Calculated properties

| compound | symmetry | case | theory | remark | result | lab value |
|---|---|---|---|---|---|---|
| Ba1 O3 Te1 | Pnma, no. 62 | - | r2SCAN meta-GGA | - | hole eff. mass (a direction) 1.1 m_0; effective hole mass along the crystallographic c axis 1.3 m_0; hole mass along the b-axis 3.1 m_0 | - |
| YNiIrSi2 | I-4m2 | - | r2SCAN meta-GGA | - | principal component of the electric field gradient at the silicon site -1.62 ×10²¹ V/m² | - |
| Ba3CaIrO6 | R-3c | - | r2SCAN meta-GGA | - | Ba-projected ⟨ω_ph⟩ 106 cm⁻¹; Ca-projected ⟨ω_ph⟩ 244 cm⁻¹; Ir-projected ⟨ω_ph⟩ 178 cm⁻¹; O-projected ⟨ω_ph⟩ 360 cm⁻¹ | - |
| Pm-3m RuAl(100) on P21/c HfO2(11-1) | - | - | r2SCAN+rVV10 | - | minimum atom–atom distance between film and substrate 1.98 Å; interfacial dipole 0.0988 eV | - |
| In3Bi/a-SiO2 gate stack | - | - | r2SCAN meta-GGA | a learned potential made the glass | gate electrode EWF 4.05 eV; work function of the metal surface exposed by separating the interface 4.04 eV; unrelaxed work of adhesion 0.069 J/m^2 | - |
| MgAg2Au2Ga | Pmc21 | - | r2SCAN meta-GGA | - | Ag 4d orbital occupancy per atom 9.9; normalized first moment of the occupied Ag 4d projected density of states about E_F -4.69 eV; Au 5d orbital occupancy per atom 9.7; normalized first moment of the occupied Au 5d projected density of states about E_F -5.04 eV; Ga 4s orbital occupancy per atom 1.5; normalized first moment of the occupied Ga 4s projected density of states about E_F -6.84 eV | - |
| tetragonal CsAuBr3 perovskite | - | - | r2SCAN+rVV10 | without LO-TO splitting | maximum zone-center phonon frequency (no LO-TO splitting) 235 cm⁻¹ | - |
| CsK2HgBr5 | Immm | - | r2SCAN+rVV10 shifted to the HSE06 gap | - | RI at 589 nm (along a) 1.95; b-axis refractive index at 589 nm 1.87; index of refraction along c at a wavelength of 589 nm 1.87 | - |
| HfNi2Si2 on AlN(0001) | - | - | r2SCAN with HSE06 band edges | this method failed its lab check | n-type SBH 2.34 eV; p-type SBH 3.27 eV | - |
| Bi2 La2 O12 Ti3 | Fmm2, no. 42 | - | r2SCAN meta-GGA | - | electron density-of-states effective mass 1.1 m_0; CB effective density of states at room temperature 2.8e+19 cm^-3; energy difference between the first and second conduction bands 0.26 eV; effective mass of a hole (m*_h) 2.4 m_0; density-of-states mass m_d* for holes 4.8 m_0; effective valence band density of states (300 K) 2.7e+20 cm^-3 | - |
| alpha-Sr2Cu(BO3)2 | - | T/K = 300 | r2SCAN meta-GGA | - | frequency below which phonons contribute 50% of κ_L 52 cm⁻¹; frequency below which phonons contribute 90% of κ_L 142 cm⁻¹ | - |
| fluorite NpO2 | - | - | r2SCAN meta-GGA | - | hull distance 0.0 meV/atom; cohesive energy of the solid 7.04 eV atom⁻¹; ρ 11.17 g/cm^3; heat of formation with spin-orbit effects included -3.683 eV atom⁻¹ | density = 11.1 g/cm³ (cubic, 298 K), formation enthalpy = -256.7 kcal/mol (298 K, oxygen bomb calorimetry) |
| LiAlTe2 | I-42d | - | HSE06+D3 | - | cell volume per atom 28 Å³/atom | - |
| VCr2CoRh4 | I4/mmm | at 3 GPa | DFT (PBEsol) | doubtful | computed VBM–CBM gap 0.0 eV | - |
| Li1 Pt4 Sc3 | P4/mmm, no. 123 | - | r2SCAN+rVV10 | - | ΔH_f -1.2 eV atom⁻¹ | - |
| S1 Se3 Sr4 | R-3m, no. 166 | - | r2SCAN+rVV10 | - | hull distance 4 meV/atom; cohesive energy of the solid 4.78 eV atom⁻¹; ρ 4.35 g/cm^3 | - |
| C5H6BiCl4N | Cc, no. 9 | - | r2SCAN and r2SCAN+rVV10 | - | high-frequency dielectric constant ε_∞ 3.22; lattice contribution to the permittivity ε_latt 4.01; refraction index 1.79; Δn 0.107; R (below E_g) 0.081; electronic polarisability 26.1 Å³ per formula unit | - |
| Ga4 Pt3 Ru1 Y2 | P-4m2, no. 115 | neutral Ru_Pt (5-fold site), 40-atom supercell | r2SCAN meta-GGA | - | electronic density of states near the Fermi level (within about 0.4 eV) 0.477 states/eV per atom | - |
| In1 Sc2 | P63/mmc, no. 194 | - | r2SCAN meta-GGA | - | ε_2 at 0.5 eV excluding the intraband (Drude) term 17; ε_2 at 0.75 eV excluding the intraband (Drude) term 19; ε_2 at 1 eV excluding the intraband (Drude) term 34; ε_2 at 1.25 eV excluding the intraband (Drude) term 28; ε_2 at 1.5 eV excluding the intraband (Drude) term 24; ε_2 at 2 eV excluding the intraband (Drude) term 15 | - |
| Al1 Co1 Ni1 Zn1 | F-43m, no. 216 | - | r2SCAN meta-GGA | - | plasma frequency 4.83 eV; RMS Fermi velocity 6.28 ×10⁵ m/s; ρ·λ 13.5 ×10⁻¹⁶ Ω m² | - |
| Pd5 Sc1 | Cmmm, no. 65 | - | r2SCAN meta-GGA | - | ε_2 at 0.5 eV excluding the intraband (Drude) term 48; ε_2 at 0.75 eV excluding the intraband (Drude) term 48; ε_2 at 1 eV excluding the intraband (Drude) term 34; ε_2 at 1.25 eV excluding the intraband (Drude) term 32; ε_2 at 1.5 eV excluding the intraband (Drude) term 28; ε_2 at 2 eV excluding the intraband (Drude) term 18 | - |
| Bi1 Cu1 O1 Se2 Sr1 | P21/m, no. 11 | - | r2SCAN meta-GGA | - | computed VBM–CBM gap 1.3 eV | - |
| RhSr/a-ZrO2 gate stack | - | - | r2SCAN meta-GGA | a learned potential made the glass; this method failed a lab check: effective work function on HfO₂ | gate electrode EWF 3.556 eV | - |
| Ca1 Nb1 O7 Si2 | C2, no. 5 | - | r2SCAN meta-GGA | - | average QTAIM charge of Ca 1.64 e; average QTAIM charge of Nb 2.58 e; average QTAIM charge of Si 3.33 e; average QTAIM charge of O -1.55 e | - |